First-principles data

CuAu2ZnGa (space group P21/m) was studied in DFT-r2SCAN, where its nearest-neighbour Cu–Zn distance equals 2.58 Å, its nearest-neighbour Au–Ga distance equals 2.67 Å and its nearest-neighbour Cu–Au distance equals 2.67 Å.

K2MnRh2S6 (space group C2/m) was studied in DFT-r2SCAN, where its nearest-neighbour Mn–S distance equals 2.37 Å, its nearest-neighbour Rh–S distance equals 2.39 Å and its nearest-neighbour K–S distance equals 3.14 Å.

AgCuSO4 (space group I-4, tetragonal) was studied in DFT-r2SCAN, where its nearest-neighbour S–O distance equals 1.49 Å, its nearest-neighbour Cu–O distance equals 2.09 Å and its nearest-neighbour Ag–O distance equals 2.44 Å.

La2Co14B (space group P4_2/mnm, tetragonal) was studied in DFT-r2SCAN, where its nearest-neighbour Co–B distance equals 2.04 Å, its Co–Co nearest-neighbor distance equals 2.34 Å, its nearest-neighbour La–B distance equals 2.86 Å and its nearest-neighbour La–Co distance equals 3.01 Å.

Within DFT-r2SCAN, Ba2In4Ga3Bi (space group P-4m2, tetragonal) is found to have a nearest-neighbour In–Ga distance of 2.69 Å, a nearest-neighbour In–Bi distance of 2.97 Å and a nearest-neighbour Ba–In distance of 3.73 Å.

Within DFT-r2SCAN, AgBiPdS3 (space group P2_12_12_1, orthorhombic) is found to have a nearest-neighbour Pd–S distance of 2.33 Å, a nearest-neighbour Ag–S distance of 2.50 Å and a nearest-neighbour Bi–S distance of 2.61 Å.

Cu2Si (space group Cm, monoclinic) was studied in DFT-r2SCAN, where its nearest-neighbour Cu–Si distance equals 2.40 Å.

Within DFT-r2SCAN, Ir11Zn6B6 (space group Pmmm) is found to have a nearest-neighbour Ir–B distance of 2.12 Å, a Zn–Zn nearest-neighbor distance of 2.50 Å, a nearest-neighbour Ir–Zn distance of 2.63 Å and a nearest-neighbour Zn–B distance of 2.63 Å.